DFT results

Within PET-OMAD-S (machine-learned potential), Mo<sub>3</sub>Cu intermetallic (space group Pm-3m, cubic) is found to have a bulk modulus of 232 GPa.
Within DFT (PBEsol), Ni2GeSi (space group Pmm2) is found to have a bulk modulus of 172 GPa.
When ZnTe (F-43m) is measured, the bulk modulus is 50.9 GPa. Within DFT (PBEsol), wurtzite zinc telluride is found to have a bulk modulus of 50 GPa.
YNi<sub>2</sub> intermetallic (space group P6/mmm, hexagonal) was studied in r2SCAN meta-GGA, where its bulk modulus equals 112 GPa.